DFT results

Q: What does DFT (r2SCAN) give for cubic TiCoCuSn (F-43m)?
A: The absolute local spin moment on Co including SOC is 0.88 μ_B.

Q: What does r2SCAN+U give for trigonal CeNiPuO6 (P-31c)?
A: The absolute local spin moment on Ni including SOC is 1.65 μ_B, the absolute local spin moment on Pu including SOC is 1.81 μ_B and the net spin magnetic moment including spin–orbit interaction is 3.78 μB per formula unit.

Task: estimate the DFT (r2SCAN) result for hexagonal SrNi3Au2 (P6/mmm).
Answer: absolute local spin moment on Ni including SOC 0.53 μ_B and net spin magnetic moment including spin–orbit interaction 1.37 μB per formula unit

Q: What does r2SCAN+rVV10 give for orthorhombic PuICl2 (Cmcm)?
A: The absolute local spin moment on Pu including SOC is 4.62 μ_B and the net spin magnetic moment including spin–orbit interaction is 4.85 μB per formula unit.

Task: estimate the DFT (r2SCAN) result for NaOsO3 (Pnma).
Answer: absolute local spin moment on Os including SOC 0.98 μ_B

Task: estimate the DFT (r2SCAN) result for tetragonal CeNpO2Te (I4mm).
Answer: absolute local spin moment on Ce including SOC 0.91 μ_B and absolute local spin moment on Np including SOC 3.16 μ_B

Q: What does r2SCAN+rVV10 give for orthorhombic LiUSn2S5 (Cmc2_1)?
A: The absolute local spin moment on U including SOC is 1.09 μ_B.

Task: estimate the r2SCAN+U result for rhombohedral Na2FeReO6 (R-3).
Answer: absolute local spin moment on Fe including SOC 4.00 μ_B

Task: estimate the DFT (r2SCAN) result for CsLiAm2O4 (Cmcm).
Answer: absolute local spin moment on Am including SOC 5.18 μ_B and net spin magnetic moment including spin–orbit interaction 11.67 μB per formula unit

Q: What does r2SCAN+rVV10 give for tetragonal U(P2S6)2 (I4_1/a)?
A: The absolute local spin moment on U including SOC is 1.77 μ_B and the net spin magnetic moment including spin–orbit interaction is 1.91 μB per formula unit.

Q: What does DFT (r2SCAN) give for orthorhombic EuIr2Ga8 (Pbam)?
A: The absolute local spin moment on Eu including SOC is 6.76 μ_B.

Q: What does r2SCAN+rVV10 give for triclinic RbOsHBr6 (P1)?
A: The absolute local spin moment on Os including SOC is 1.10 μ_B.

Task: estimate the DFT (r2SCAN) result for monoclinic LiMgHgF6 (C2/c).
Answer: absolute local spin moment on Hg including SOC 0.33 μ_B

Task: estimate the r2SCAN+rVV10 result for Na2AcNpCl8 (P2/m).
Answer: absolute local spin moment on Np including SOC 3.63 μ_B and net spin magnetic moment including spin–orbit interaction 3.88 μB per formula unit

Q: What does DFT (r2SCAN) give for tetragonal MnCu5Au2 (I4/mmm)?
A: The absolute local spin moment on Mn including SOC is 3.91 μ_B.

Task: estimate the DFT (r2SCAN) result for monoclinic Fe2Pt4Cu3 (C2/m).
Answer: absolute local spin moment on Fe including SOC 3.37 μ_B, absolute local spin moment on Pt including SOC 0.28 μ_B and net spin magnetic moment including spin–orbit interaction 7.65 μB per formula unit

Task: estimate the r2SCAN+U result for SrCoPuO6 (P-31c).
Answer: absolute local spin moment on Pu including SOC 1.09 μ_B and net spin magnetic moment including spin–orbit interaction 0.96 μB per formula unit

Q: What does DFT (r2SCAN) give for Ba2AlOsO6 (Fm-3m)?
A: The absolute local spin moment on Os including SOC is 1.26 μ_B.

Q: What does r2SCAN+U give for trigonal CsNpVI6 (P312)?
A: The absolute local spin moment on Np including SOC is 3.74 μ_B, the absolute local spin moment on V including SOC is 2.73 μ_B and the net spin magnetic moment including spin–orbit interaction is 6.89 μB per formula unit.

Task: estimate the r2SCAN+U result for monoclinic K3Ni2PaO6 (C2/m).
Answer: absolute local spin moment on Ni including SOC 1.70 μ_B and net spin magnetic moment including spin–orbit interaction 3.99 μB per formula unit

Task: estimate the r2SCAN+U result for orthorhombic RaGd2CoO5 (Immm).
Answer: absolute local spin moment on Gd including SOC 6.83 μ_B and absolute local spin moment on Co including SOC 2.46 μ_B

Task: estimate the DFT (r2SCAN) result for monoclinic Hf4CoCuAs2 (Pm).
Answer: absolute local spin moment on Co including SOC 0.80 μ_B

Task: estimate the r2SCAN+rVV10 result for trigonal KLiOsBr6 (P-31c).
Answer: absolute local spin moment on Os including SOC 1.14 μ_B and net spin magnetic moment including spin–orbit interaction 1.84 μB per formula unit

Q: What does DFT (r2SCAN) give for tetragonal HfMnAl2 (P4/mmm)?
A: The absolute local spin moment on Mn including SOC is 3.61 μ_B.